{"compound": "AsBaCu(0001) surface", "space_group": "P6_3/mmc, #194", "system": "top layer half a plane of Ba, then CuAs", "method": "r²SCAN+rVV10", "Δz of surface Ba (positive away from the slab center) [Å]": -0.34}
{"compound": "AuNi2Y2(001) surface", "space_group": "Cmmm, #65", "system": "top layer half a plane of Y, then Ni2Au", "method": "r2SCAN", "Δz of surface Y (positive away from the slab center) [Å]": -0.28}
{"compound": "CaNbO4(100) surface", "space_group": "P-1, #2", "system": "top layer O, then O and Ca", "method": "r2SCAN", "Δz of surface O (positive away from the slab center) [Å]": -0.04}
{"compound": "cubic SiSr2(331) surface", "space_group": "Fm-3m, #225", "system": "top layer Sr, then Si", "method": "r2SCAN", "Δz of surface Sr (positive away from the slab center) [Å]": -0.04}